First-principles data

| compound | symmetry | functional | remark | result |
|---|---|---|---|---|
| ZrSc3Ag3S8 | R-3m, rhombohedral | r2SCAN + spin-orbit coupling | - | relaxation-time-normalized electrical conductivity of the undoped crystal parallel to the a axis at 900 K 0.0030 ×10¹⁸ per Ω m s; intrinsic c-axis conductivity normalised by the relaxation time τ at 900 K 0.0022 ×10¹⁸ per Ω m s |
| ordered AgInSe1.5S0.5 | C2, monoclinic | HSE06 + spin-orbit coupling | - | conductivity-to-relaxation-time ratio (undoped, most conductive direction, 600 K) 5.1e-05 ×10¹⁸ per Ω m s; conductivity-to-relaxation-time ratio (undoped, most conductive direction, 900 K) 0.0043 ×10¹⁸ per Ω m s; second-largest principal value of intrinsic σ/τ at 600 K 4.2e-05 ×10¹⁸ per Ω m s; second-largest principal value of intrinsic σ/τ at 900 K 0.0037 ×10¹⁸ per Ω m s; smallest principal value of intrinsic σ/τ at 600 K 3.9e-05 ×10¹⁸ per Ω m s; smallest principal value of intrinsic σ/τ at 900 K 0.0035 ×10¹⁸ per Ω m s |
| ordered BeSn0.5Si0.5P2 | I-4, tetragonal | r2SCAN + spin-orbit coupling | - | σ/τ (undoped, 600 K) 5.5e-05 ×10¹⁸ per Ω m s; σ/τ (undoped, 900 K) 0.0048 ×10¹⁸ per Ω m s |
| PbMgLi2 | Fm-3m, cubic | r2SCAN + spin-orbit coupling | The undoped crystal's own electrons and holes change the coefficient by 10 μV/K or more up to 10²¹ per cm³ at 300 K, up to 10²¹ at 600 K and up to 10²¹ at 900 K, and the second set's often at heavier doping and lower temperature too. Those values hang on the overlap, and on giving electrons and holes the same relaxation time. r2SCAN can close a real gap. HSE06 gives these bands no gap | σ/τ (undoped, 300 K) 450 ×10¹⁸ per Ω m s; σ/τ (undoped, 600 K) 460 ×10¹⁸ per Ω m s; σ/τ (undoped, 900 K) 460 ×10¹⁸ per Ω m s |
| vacancy-ordered double perovskite PtCs2Br6 | - | r2SCAN + spin-orbit coupling | The undoped crystal's own electrons and holes change the coefficient by 10 μV/K or more up to 10¹⁸ per cm³ at 900 K, and the second set's often at heavier doping and lower temperature too. Those values hang on the gap, and on giving electrons and holes the same relaxation time. r2SCAN usually makes a gap too narrow. HSE06 gives these bands a gap of 2.20 eV | σ/τ (undoped, 900 K) 0.0028 ×10¹⁸ per Ω m s |
| YbAuBi | P63mc | r2SCAN + spin-orbit coupling | The undoped crystal's own electrons and holes change the coefficient by 10 μV/K or more up to 10²¹ per cm³ at 300 K, up to 10²¹ at 600 K and up to 10²¹ at 900 K, and the second set's often at heavier doping and lower temperature too. Those values, of which some even have their sign reversed, hang on the overlap, and on giving electrons and holes the same relaxation time. r2SCAN can close a real gap | σ/τ (undoped, 300 K) 41 ×10¹⁸ per Ω m s; σ/τ (undoped, 600 K) 71 ×10¹⁸ per Ω m s; σ/τ (undoped, 900 K) 110 ×10¹⁸ per Ω m s |
| InAsTe3 | P21/m, monoclinic | r2SCAN + spin-orbit coupling | The undoped crystal's own electrons and holes change the coefficient by 10 μV/K or more up to 10²⁰ per cm³ at 300 K, up to 10²¹ at 600 K and up to 10²¹ at 900 K, and the second set's often at heavier doping and lower temperature too. Those values, of which some even have their sign reversed, hang on the overlap, and on giving electrons and holes the same relaxation time. r2SCAN can close a real gap. HSE06 gives these bands a gap of 0.09 eV | conductivity-to-relaxation-time ratio (undoped, most conductive direction, 300 K) 6.0 ×10¹⁸ per Ω m s; conductivity-to-relaxation-time ratio (undoped, most conductive direction, 600 K) 12 ×10¹⁸ per Ω m s; conductivity-to-relaxation-time ratio (undoped, most conductive direction, 900 K) 22 ×10¹⁸ per Ω m s; second-largest principal value of intrinsic σ/τ at 300 K 4.3 ×10¹⁸ per Ω m s; second-largest principal value of intrinsic σ/τ at 600 K 8.1 ×10¹⁸ per Ω m s; second-largest principal value of intrinsic σ/τ at 900 K 14 ×10¹⁸ per Ω m s |
| AgGaTeSe | I212121 | HSE06 + spin-orbit coupling | - | σ/τ (undoped, 600 K) 2.8e-05 ×10¹⁸ per Ω m s; σ/τ (undoped, 900 K) 0.0026 ×10¹⁸ per Ω m s |
| PtNa2S2 | Cmc21, orthorhombic | r2SCAN + spin-orbit coupling | The undoped crystal's own electrons and holes change the coefficient by 10 μV/K or more up to 10¹⁸ per cm³ at 900 K, and the second set's often at heavier doping and lower temperature too. Those values hang on the gap, and on giving electrons and holes the same relaxation time. r2SCAN usually makes a gap too narrow. HSE06 gives these bands a gap of 2.26 eV | relaxation-time-normalized electrical conductivity of the undoped crystal parallel to the a axis at 900 K 0.011 ×10¹⁸ per Ω m s; σb/τ (undoped, 900 K) 0.00061 ×10¹⁸ per Ω m s; intrinsic c-axis conductivity normalised by the relaxation time τ at 900 K 0.0016 ×10¹⁸ per Ω m s |
| CdAg2GeTe2Se2 | Fmm2, orthorhombic | r2SCAN + spin-orbit coupling | The undoped crystal's own electrons and holes change the coefficient by 10 μV/K or more up to 10¹⁹ per cm³ at 300 K, up to 10²⁰ at 600 K and up to 10²⁰ at 900 K, and the second set's often at heavier doping and lower temperature too. Those values, of which some even have their sign reversed, hang on the gap, and on giving electrons and holes the same relaxation time. r2SCAN usually makes a gap too narrow. HSE06 gives these bands a gap of 0.41 eV | σ/τ (undoped, 300 K) 0.43 ×10¹⁸ per Ω m s; σ/τ (undoped, 600 K) 1.5 ×10¹⁸ per Ω m s; σ/τ (undoped, 900 K) 3.2 ×10¹⁸ per Ω m s |
| InP3 | R-3m | r2SCAN + spin-orbit coupling | The undoped crystal's own electrons and holes change the coefficient by 10 μV/K or more up to 10²¹ per cm³ at 300 K, up to 10²¹ at 600 K and up to 10²¹ at 900 K, and the second set's often at heavier doping and lower temperature too. Those values hang on the overlap, and on giving electrons and holes the same relaxation time. r2SCAN can close a real gap. HSE06 gives these bands no gap | relaxation-time-normalized electrical conductivity of the undoped crystal parallel to the a axis at 300 K 60 ×10¹⁸ per Ω m s; relaxation-time-normalized electrical conductivity of the undoped crystal parallel to the a axis at 600 K 64 ×10¹⁸ per Ω m s; relaxation-time-normalized electrical conductivity of the undoped crystal parallel to the a axis at 900 K 68 ×10¹⁸ per Ω m s; intrinsic c-axis conductivity normalised by the relaxation time τ at 300 K 63 ×10¹⁸ per Ω m s; intrinsic c-axis conductivity normalised by the relaxation time τ at 600 K 64 ×10¹⁸ per Ω m s; intrinsic c-axis conductivity normalised by the relaxation time τ at 900 K 66 ×10¹⁸ per Ω m s |
| ZnCu2GeTe3S | Cm, monoclinic | HSE06 + spin-orbit coupling | - | smallest principal value of intrinsic σ/τ at 300 K 0.00022 ×10¹⁸ per Ω m s; smallest principal value of intrinsic σ/τ at 600 K 0.034 ×10¹⁸ per Ω m s; smallest principal value of intrinsic σ/τ at 900 K 0.27 ×10¹⁸ per Ω m s |